DFT results

dysprosium aluminum oxide DyAlO₃ (R3̄c); PBEsol+SOC (remark: other calculations of this phase find no net moment); total spin moment per formula unit 4.91 μB